Compound & Symmetry & System & Theory & Remark & Result \\
\hline
film of crystalline HfTaN2 on Al2O3, with 7 interfacial O atoms per nm² & - & - & r2SCAN with HSE06 band edges & a learned potential made the glass; doubtful & p-type Schottky barrier 3.358 eV \\
C4H10N2O4 & P212121 & at 8 GPa & HSE06+D3(BJ) & without LO-TO splitting & highest optical phonon frequency at Γ 3654 cm⁻¹ \\
monoclinic Ni2MnPtO8 & P2/m & at 300 kelvin & r2SCAN+U & metallic, and in good metals electrons carry most of the heat; the lattice part leaves out scattering by electrons, so may be too high & lattice thermal conductivity along the a axis within a single 100 nm grain 8.6 W m⁻¹ K⁻¹; κ_L ∥ b (within one 100 nm grain) 14 W m⁻¹ K⁻¹; phonon thermal conductivity in the c direction inside one 100 nm grain 9.7 W m⁻¹ K⁻¹ \\
monoclinic Ga2Al10AsP7Sb4 & Cm & - & DFT-PBEsol & - & theoretical band gap E_g 0.00 eV \\